Calculated properties

Co5In3 in Im-3m
functional: HSE06
remark: doubtful
conventional cell volume: 254.2 Å³
number of formula units Z: 2